compound & symmetry & functional & result \\
\hline
RbPb2Cl5 & P21/c & DFT-PBEsol & volume of the unit cell 882.9 Å³; number of atoms in the cell 32; volume per atom 27.59 Å³ \\
In₂ZnAg₂Se₄S & Cm, No. 8 & HSE12s+SOC & volume of the unit cell 527.8 Å³; number of atoms in the cell 20 \\
K₃SH & Pm3̄m, No. 221 & DFT-r2SCAN & volume of the unit cell (Z = 1) 127.6 Å³; volume per atom 25.52 Å³ \\
TiZrBa₂O₆ & P4/mmm, No. 123 & rigid-ion Morse (force field) & volume of the unit cell 138.5 Å³; number of formula units Z 1 \\